Q: What does optB86b-vdW give for Rb2PtTe2 (space group Immm) (remark: doubtful: it includes the strain energy of another functional's geometry)?
A: The formation energy is -0.8 eV per atom.

Q: What does HSE06 give for TaNb2N (space group Cmmm)?
A: The formation energy is -0.7 eV per atom.

Q: What does r2SCAN give for CuW8N12 (space group P312)?
A: The formation energy is -0.4 eV per atom.

Task: estimate the RPBE result for zircon-type YbVO4.
Answer: formation energy -2.6 eV per atom

Q: What does LDA give for LaPd3Ni2 (space group P6/mmm) (remark: doubtful: it includes the strain energy of another functional's geometry)?
A: The formation energy is -0.4 eV per atom.

Q: What does r2SCAN give for Sr3Ni4Si4 (space group Immm)?
A: The formation energy is -0.5 eV per atom.

Q: What does PBEsol give for HfNiSn half-Heusler?
A: The formation energy is -0.7 eV per atom.

Task: estimate the r²SCAN+U result for BaPuO4(OH)·H2O (space group P-1).
Answer: formation energy -2.1 eV per atom

Q: What does r2SCAN give for Mn2FeCo (space group P4mm)?
A: The formation energy is -0.2 eV per atom.

Q: What does PET-MAD-S 1.6 (machine-learned potential) give for Zn6SSe4Te (space group P3m1)?
A: The formation energy is -0.8 eV per atom.

Q: What does vdW-DF3-opt2 give for MnV2O4 (space group Fd-3m)?
A: The formation energy is -2.2 eV per atom.

Q: What does PBEsol give for HfNbTa2C4 (space group P2/m)?
A: The formation energy is -0.8 eV per atom.

Task: estimate the mBEEF result for ordered PbHf0.5Zr0.5O3 (space group R3) (remark: doubtful: it relaxed to a cell whose proportions differ from the given one's by over 8%).
Answer: formation energy -2.7 eV per atom

Q: What does HSE06 give for YNi2Ga (space group P6_3/mmc) (remark: doubtful: it includes the strain energy of another functional's geometry)?
A: The formation energy is -0.6 eV per atom.

Q: What does r2SCAN give for Be2PdO3 (space group P4_2/mmc)?
A: The formation energy is -2.1 eV per atom.

Q: What does HSE06 give for ScAl3AsS3 (space group Immm)?
A: The formation energy is -0.8 eV per atom.

Q: What does r²SCAN+rVV10 give for Cs2SnS4 (space group C2/m)?
A: The formation energy is -1.0 eV per atom.

Q: What does r2SCAN give for InVO4 (space group I4_1/amd)?
A: The formation energy is -2.2 eV per atom.

Task: estimate the r2SCAN result for La2TiZnAs2O2 (space group P-4m2).
Answer: formation energy -2.1 eV per atom

Task: estimate the PBEsol result for Al5As3Sb2 (space group Imm2).
Answer: formation energy -0.3 eV per atom

Q: What does r2SCAN give for CuAg2Zn3 (space group P-62m)?
A: The formation energy is 0.0 eV per atom.

Task: estimate the LDA result for Ga3AlAs2Sb2 (space group Pmm2) (remark: doubtful: it includes the strain energy of another functional's geometry).
Answer: formation energy -0.2 eV per atom

Q: What does rev-vdW-DF2 give for Cd5ZnSe3STe2 (space group Cm)?
A: The formation energy is -0.5 eV per atom.

Task: estimate the r2SCAN result for CdZnF5 (space group C2/c).
Answer: formation energy -2.1 eV per atom

Q: What does AM05 give for TaV2W3C3 (space group P3m1) (remark: doubtful: it includes the strain energy of another functional's geometry)?
A: The formation energy is -0.4 eV per atom.

Q: What does r2SCAN give for NiHf3S6 (space group I4_1/amd)?
A: The formation energy is -1.6 eV per atom.

Task: estimate the r2SCAN result for Co2NiGaSn2 (space group Cmmm).
Answer: formation energy -0.1 eV per atom

Q: What does r2SCAN give for Zr2NiZn (space group P4/mmm)?
A: The formation energy is -0.3 eV per atom.

Task: estimate the PBEsol result for Pt5PbGe (space group P4/mmm).
Answer: formation energy -0.2 eV per atom

Q: What does r2SCAN give for a random mixed crystal of AgAl(S0.625Se0.375)2 (space group I-42d)?
A: The formation energy is -0.8 eV per atom.

Task: estimate the r2SCAN result for K2Cd3F8 (space group C2/m).
Answer: formation energy -2.6 eV per atom

Task: estimate the r²SCAN+rVV10, corrected for spin-orbit coupling result for jamesonite (Pb4FeSb6S14).
Answer: formation energy -0.4 eV per atom